DFT results

Task: estimate the r2SCAN meta-GGA result for a neutral Ti vacancy in BaSr3Ti4O12 (P4/mmm) (site 2h at 0.5 0.5 0.13, Ti-rich).
Answer: net moment change 0.0 μ_B

Q: What does r2SCAN+rVV10 give for a neutral Ba-site vacancy in hexagonal antiperovskite Ba3SbN (Ba-rich)?
A: The net moment change is 0.0 μ_B.